Simulation summary

r²SCAN + SOC gives ScAl₂CON [R3̄m, No. 166] a valence-band spin-splitting energy of 0.00 meV, a spin-splitting coefficient αVB of 0.00 eV Å, a magnitude of the conduction-band spin splitting of 0.00 meV and a CB spin-splitting coefficient α of 0.00 eV Å.
r²SCAN + SOC gives Cu2MgBr4 [I-42m] a valence-band spin-splitting energy of 8 meV, a spin-splitting coefficient αVB of 0.16 eV Å and a magnitude of the conduction-band spin splitting of 0.00 meV.